DFT results

MoTiN in I4$_{1}$md, tetragonal by r2SCAN → average DOS within approximately ±0.2 eV of the Fermi level 0.692 states/eV per atom
Sc4RhAu2Ga in R-3m by SG4 → average DOS within approximately ±0.2 eV of the Fermi level 0.668 states/eV per atom
AlIn$_{2}$Ir$_{3}$ in P4/mmm, tetragonal by TM → average DOS within approximately ±0.2 eV of the Fermi level 0.321 states/eV per atom
InSi$_{5}$ in P4/mmm, tetragonal by r2SCAN → average DOS within approximately ±0.2 eV of the Fermi level 0.404 states/eV per atom, direction-averaged Drude plasma frequency 11.47 eV, ω$_{p}$ (basal plane) 12.01 eV, Drude plasma energy ħω_p along the c axis 10.30 eV, orientationally averaged ρλ figure of merit 5.635 10⁻¹⁶ Ω m², basal-plane ρλ 5.177 10⁻¹⁶ Ω m²